{"compound": "Fm-3m ZrB12(110) on F-43m GaSb(110)", "method": "r²SCAN+rVV10", "shortest interatomic distance across the interface [Å]": 2.12, "interfacial dipole [eV]": 0.21}
{"compound": "Sr2Zn2As3", "space_group": "C2/m, no. 12", "method": "DFT (r2SCAN)", "remark": "without LO-TO splitting", "highest Γ-point phonon frequency [1/cm]": 241}
{"compound": "SrNiF6", "space_group": "R-3, no. 148", "method": "r²SCAN+U", "hull distance [meV atom⁻¹]": 35, "crystal density [g/cm³]": 4.03}
{"compound": "RhPt2Ge4", "space_group": "R-3m, no. 166", "method": "DFT (r2SCAN)", "occupation n_4p per Ge atom": 2.5, "centroid of the occupied Ge 4p PDOS (E_F = 0) [eV]": -4.18}
{"compound": "KAuP2", "space_group": "C2/c, no. 15", "method": "r²SCAN shifted to the HSE06 gap", "n_∞": 2.78, "optical permittivity ε_opt": 7.71, "refractive index at a wavelength of 589 nm": 3.14, "zero-frequency electronic birefringence Δn(0)": 0.685, "birefringence value (Δn) at λ = 589 nm": 0.999, "direct-transition absorption onset at α = 1 × 10⁴ cm⁻¹ [eV]": 1.63}
{"compound": "YSc2InN4", "space_group": "Cmmm, no. 65", "system": "+0.5% biaxial strain in the (001) plane", "method": "DFT (r2SCAN)", "remark": "without LO-TO splitting", "highest Γ-point phonon frequency [1/cm]": 628}
{"compound": "CuAlTeO6(100)", "space_group": "P4_2nm, no. 102", "system": "outermost layer 3 O, subsurface CuAlTe, pattern: 2 of 2 that end so", "method": "DFT (r2SCAN)", "surface energy per unit area [J m-2]": 1.36}
{"compound": "Na2Ni3O5", "space_group": "P-1, no. 2", "system": "temperature: 300, mass of: Na, mass: 92.0", "method": "Boltzmann equation in r²SCAN+U, with Na's mass set to 92", "remark": "without scattering by spins", "κ_lat,b(300 K) from r²SCAN+U BTE calculations with the mass of one atomic species changed [W/(m K)]": 6.97, "c-axis lattice thermal conductivity at 300 K from the Boltzmann transport equation in r2SCAN+U with the atomic mass of one element modified [W/(m K)]": 6.16}
{"compound": "Sc3AgGa3", "space_group": "C2/m, no. 12", "method": "DFT (r2SCAN)", "occupation n_3d per Sc atom": 1.7, "centroid of the occupied Sc 3d PDOS (E_F = 0) [eV]": -1.48, "occupation n_4d per Ag atom": 9.7, "centroid of the occupied Ag 4d PDOS (E_F = 0) [eV]": -5.54, "occupation n_4s per Ga atom": 1.2, "centroid of the occupied Ga 4s PDOS (E_F = 0) [eV]": -6.51}
{"compound": "SrPdZn4", "space_group": "Pmma, no. 51", "method": "DFT (r2SCAN)", "principal component of the electric field gradient at the strontium site [×10²¹ V/m²]": 2.25, "(V_xx − V_yy)/V_zz at the Sr site": 0.96, "Sr quadrupolar coupling constant C_Q (absolute value) [MHz]": 16.6, "highest NQR transition frequency for Sr [MHz]": 2.55, "principal component of the electric field gradient at the palladium site [×10²¹ V/m²]": 6.36, "(V_xx − V_yy)/V_zz at the Pd site": 0.79}
{"compound": "LaSbO4 (lanthanum orthoantimonate)", "space_group": "P2_1/c, no. 14", "method": "DFT (r2SCAN)", "valence-band separation E_v1 − E_v2 [eV]": 0.00}
{"compound": "BaCaZnNSb", "space_group": "P21/m", "method": "WC", "volume [A^3/atom]": 24.5}
{"compound": "Pb3Sn2SSe4", "space_group": "I4/mmm, no. 139", "system": "neutral Se antisite on the Pb site (Se_Pb) (next to 6 Se), 30-atom cell", "method": "DFT (PBEsol)", "calculated E_gap (HOMO-LUMO) [eV]": 0.000}
{"compound": "MgMn3CoNi3", "space_group": "Pmmm", "method": "DFT (r2SCAN)", "incompressibility [GPa]": 152}
{"compound": "La4Ir2In5", "space_group": "P2/m", "method": "DFT (r2SCAN)", "average Bader charge of La [e]": 1.38, "average Bader charge of Ir [e]": -1.54, "average Bader charge of In [e]": -0.48}
{"compound": "huntite-type erbium aluminium borate", "system": "holes in the valence band", "method": "r²SCAN+SOC", "remark": "The holes are so heavy that they may hop rather than move in bands, which the calculation assumes", "max. power factor/τ (T = 300 K) [×10¹⁰ W/(m K² s)]": 2.8, "max. power factor/τ (T = 600 K) [×10¹⁰ W/(m K² s)]": 5.1, "max. power factor/τ (T = 900 K) [×10¹⁰ W/(m K² s)]": 9.1}